Computed values

According to DFT-r2SCAN, ordered Hf0.5Zr0.5Al3 [I4mm, tetragonal] has a volume-normalized absorption cross section of a small nanosphere in water (400–700 nm) of 11 μm²/μm³ and a volume-normalized absorption cross section of a small nanosphere in water (700–1350 nm) of 3.9 μm²/μm³.

At the DFT-r2SCAN level, YScAu2Sn2 [Pm, monoclinic] shows an average Bader volume of Y of 16.0 Å^3, an average Bader volume of Sc of 12.2 Å^3, an average Bader volume of Au of 29.2 Å^3 and an average Bader volume of Sn of 28.1 Å^3.

At the DFT-r2SCAN level, monoclinic NaSbS2 (300 K) shows a cubic anharmonic force as a percentage of the harmonic force at classical thermal displacements of 22, a four-phonon share of heat-carrying phonon scattering in per cent of 11 and a 100 × κC/(κP + κC) of 15.

According to r2SCAN+rVV10, Ti4AlGe7 [I-4m2] has a bulk modulus of 123 GPa.